Computed values

r2SCAN+D4 predicts that germanium diarsenide (Pbam) has an interlayer sliding barrier of 2.00 meV Å⁻².
r2SCAN+U+rVV10 predicts that CuSr₂O₂I₂ (P4/mnc) has an interlayer sliding barrier of 0.35 meV Å⁻² and a sliding energy barrier (higher value if there are two interlayer gaps) of 0.35 meV Å⁻².